monoclinic CuFe2CrS5 (#14) was studied in r2SCAN, where its net magnetic moment equals 0.00 μB/formula unit.